First-principles data

CV2 (P-3m1), +2% [0001] uniaxial strain / PBEsol / lowest zone-center optical phonon frequency (negative if imaginary) 224.7 cm-1
MgGaAlSe4 (I-4), at T = 300 K / r2SCAN+rVV10 / force from third-order IFCs as % of that from second-order IFCs at classical thermal displacements 18 / 4ph percentage of the scattering rate of heat-carrying modes 7 / percent of lattice heat conduction due to interband phonon tunneling 1
In3CrO6 (R-3), at 300 K / r2SCAN+U / κph 14 W/(m K) / isotopically pure lattice thermal conductivity 14 W/(m K) / κL at 100 nm grain size 6.1 W/(m K) / lattice thermal diffusivity 5.3 mm²/s / constant-volume heat capacity 2.63 MJ/(m³ K) / Cv-weighted anharmonic phonon linewidth as % of frequency 1.4
ordered Ba0.5Sr0.5Si (Pmc2_1) / r²SCAN / ΔEf -0.51 eV/atom
Ca4As3 (Pbam) / r2SCAN+rVV10 / bulk modulus B 46 GPa
ZrTi2Pt3Si3 (P3m1), (0001)-plane biaxial strain: +1% / M08-SO / theoretical band gap Eg 3.64 eV
CuSbBO5 (C2/c) / r²SCAN / electron effective mass for density of states calculations 9.7 m0 / effective density of states for electrons at room temperature 7.6e+20 cm⁻³ / separation between the lowest conduction band and the next one of the same spin 2.58 eV / effective mass of holes 9.0 m0 / DOS effective mass m*_DOS (holes) 9.0 m0 / valence band effective density of states Nv at room temperature 6.8e+20 cm⁻³
ZrTaSb (Pnma), (112)-oriented surface / r²SCAN / surface energy 1.61 J/m2
Mo2Re2S5TeSe2 (Pm), +1.5% uniaxial strain along [100], other dimensions held / r²SCAN / density of states N(E) averaged over approximately EF ± 0.4 eV 0.416 states/eV per atom
La13Gd3O24 (C2), at T = 300 K / r²SCAN / phonon frequency below which 50% of the heat is carried for a grain size of 100 nm 56 cm-1 / phonon frequency below which 90% of the heat is carried for a grain size of 100 nm 124 cm-1
Ir2Ni (Immm), (100)-oriented surface, 12.1 Å thick film / LDA (VWN) (remark: doubtful: it includes the strain energy of another functional's geometry) / surface energy 3.29 J/m2
CaEuCu2Sb2 (P-3m1) / r²SCAN / Eu atomic magnetic moment μ(Eu) 6.88 μB